DFT results

* Pr3Nd2Te6 in C2/m, monoclinic: DFT (r2SCAN) width of the clear window above the lowest plasmon 0.31 eV, width of the hyperbolic range of photon energy 0.00 eV, chroma C* 9, lightness L* 52, redness a* -3, yellowness b* -8
* Pt5SnP in P4/mmm, tetragonal, neutral Pt vacancy (12-fold site), cell size N_atoms = 28: DFT (r2SCAN) density of states within about 0.4 eV of the Fermi level 0.317 states/eV per atom
* diiron silicide in P-3m1, trigonal, biaxially strained by +1% in the (0001) plane: DFT (r2SCAN) (remark: doubtful) lowest optical phonon at the zone centre (negative if imaginary) 127.3 cm⁻¹
* C40 niobium disilicide: DFT (r2SCAN) unscreened plasma energy of free electrons 3.44 eV, least unscreened plasma energy over polarisations 3.10 eV, lowest plasmon 20.62 eV, sunlight absorbed by an opaque piece 50 %, daylight through a 10 nm film 17 %, width of hyperbolic range 0.00 eV [experiment: plasma energy = 2.3 eV (optical)]
* C11H11NO5Zn in P21, monoclinic: r2SCAN+rVV10 hole mass (along b) 4.2 m_e, hole mass (at 18° from a) 24 m_e
* Am2O2(SO4) in C2/c: DFT (r2SCAN) states at the Fermi level per eV per atom of its element (Am 6d) 0.021, states at the Fermi level per eV per atom of its element (Am 5f) 0.47, states at the Fermi level per eV per atom of its element (S 3p) 0.002, states at the Fermi level per eV per atom of its element (O 2p) 0.019
* Zr2TiPd4As4 (10-1) surface in Pm, monoclinic, terminated by half a plane of As over Pd and, on the other side, terminated by half a plane of As over Pd, Pd, As and Pd: DFT (r2SCAN) mean surface energy 1.21 J/m², mean tensile surface stress averaged over directions 0.9 N/m
* Mg2Zr2Hg in I4/mmm, tetragonal: DFT (LDA) theoretical band gap 0.0 eV
* Mo2TiN in P63/mmc, hexagonal: DFT-PBEsol density 7.882 g/cm³, mean distance to the nearest neighbour 2.280 Å, lattice constant a 2.991 Å, mean distance from the Ti site to its 12 nearest neighbours 2.926 Å
* Ga3AlP4 in I-42m, tetragonal, Al vacancy, at the chemical potential limit most favorable to the defect: r2SCAN with HSE06 band edges (remark: further charges may be stable) formation energy with Fermi level at valence band top (charge +3) 1.26 eV, formation energy with Fermi level at valence band top (charge +2) 1.86 eV, formation energy with Fermi level at valence band top (charge +1) 2.32 eV, formation energy with Fermi level at valence band top (charge -1) 4.66 eV, formation energy with Fermi level at valence band top (charge -2) 5.47 eV, formation energy with Fermi level at valence band top (charge -3) 7.02 eV
* Ba9Nb10O30 in P-1, triclinic: DFT (r2SCAN) states at the Fermi level 0.24 per eV per atom
* Cu2Cd0.7Zn0.3GeTe4 in I-42m, tetragonal, randomly mixed alloy: r2SCAN+rVV10 mean nearest neighbour distances (Cd–Te) 2.82 Å, mean nearest neighbour distances (Zn–Te) 2.66 Å
* CaAu6Ge2 in P4/mmm, tetragonal, neutral Au vacancy (12-fold site), cell size N_atoms = 36: r2SCAN+rVV10 density of states within about 0.4 eV of the Fermi level 0.286 states/eV per atom
* ZnGaSn2 in R3m, rhombohedral: DFT (r2SCAN) reflectance (450 nm) 72 %, reflectance (550 nm) 69 %, reflectance (633 nm) 75 %, reflectance (650 nm) 76 %
* FeNiAu in Imm2, orthorhombic: DFT (r2SCAN) states at the Fermi level 0.52 per eV per atom
* TlAgS in Pnma, holes: r2SCAN+SOC (remark: The undoped crystal's own electrons and holes change the coefficient by 10 μV/K or more up to 10¹⁸ per cm³ at 600 K and up to 10¹⁹ at 900 K, and the second set's often at heavier doping and lower temperature too. Those values, of which some even have their sign reversed, hang on the gap, and on giving electrons and holes the same relaxation time. r2SCAN usually makes a gap too narrow. HSE06 gives these bands a gap of 0.98 eV) highest power factor over relaxation time (with a coefficient of at least 100 microvolt per K, 300 K) 6.4 ×10¹⁰ W/(m K² s)